Simulation summary

According to HSE06, Ca2SnO2Se2 (C2/m) has a computed band gap of 2.39 eV.
At the PBEsol level, the point defect Se_P (next to 2 Ga and 2 In) in In3Ga5P2Sb6 (Pmm2, no. 25) (1 in every 4 substituted) shows a computed gap between filled and empty levels of 0.000 eV.
At the r2SCAN+rVV10 level, Bi4SeS2 (R-3m, no. 166) shows a states at the Fermi level per eV per atom of its element (Bi 6s) of 0.004, a states at the Fermi level per eV per atom of its element (Bi 6p) of 0.16, a states at the Fermi level per eV per atom of its element (Se 4p) of 0.017 and a states at the Fermi level per eV per atom of its element (S 3p) of 0.027.
According to r2SCAN+rVV10, C8H10O8 (P21/c) has an electron density of states mass of 6.6 m_e, an effective density of conduction states at 300 K of 4.3e+20 per cm³, a distance to the next conduction band of 0.00 eV, a hole mass of 12 m_e, a hole density of states mass of 17 m_e and an effective density of valence states at 300 K of 1.7e+21 per cm³.
According to r²SCAN, Ba4Pt3Ag (Pmm2, no. 25) has an interband ε2 (3 eV) of 12 and an interband ε2 (5 eV) of 4.1.
According to r2SCAN+rVV10, La4PtPS2 (P2/m, no. 10) has a plasma frequency of 2.21 eV, a rms Fermi velocity of 2.71 ×10⁵ m/s, a resistivity times mean free path of 29.2 ×10⁻¹⁶ Ω m², a lowest plasma frequency of 1.73 eV, a highest plasma frequency of 2.56 eV and a resistivity times mean free path along best axis of 23.0 ×10⁻¹⁶ Ω m².
According to r2SCAN+SOC, holes in Na4B2O5 (C2/c) (remark: The holes are so heavy that they may hop rather than move in bands, which the calculation assumes) has a highest power factor over relaxation time (300 K) of 11 ×10¹⁰ W/(m K² s), a highest power factor over relaxation time (600 K) of 11 ×10¹⁰ W/(m K² s) and a highest power factor over relaxation time (900 K) of 11 ×10¹⁰ W/(m K² s).
At the r²SCAN level, Sc4W2In3C3 (C2/c, no. 15) shows an elastic constant (C44) of 76.5 GPa, an elastic constant (C55) of 77.1 GPa, an elastic constant (C66) of 89.8 GPa, an elastic constant (C15) of -0.8 GPa, an elastic constant (C25) of 3.3 GPa and an elastic constant (C35) of 0.5 GPa.
According to r²SCAN, BaNi5Ge2 (Immm, no. 71) has a nearest neighbours (Ni–Ge) of 2.30 Å and a nearest neighbours (Ba–Ge) of 3.20 Å.
According to r²SCAN, Y4SiN3 (P6_3/mmc, no. 194) has a shear modulus of 93.0 GPa, a Young's modulus of 227 GPa, a Poisson ratio of 0.22, a density of 5.27 g/cm³, a hydrostatic bulk modulus of 135 GPa and a universal anisotropy index of 0.01.
At the PBEsol level, Sc4Hf2TlIn (P4/mmm, no. 123) (m/n superlattice, m = 2, n = 2) shows a computed band gap of 0.00 eV.
According to r2SCAN+DMFT at 600 K with a fixed double counting, paramagnetic, YCo4B (P6/mmm, no. 191) has a paramagnet's gap by DMFT of 0.0 eV, a largest instantaneous local moment along one axis by DMFT of 1.56 μB and a paramagnet's largest lasting local moment along one axis by DMFT of 0.76 μB.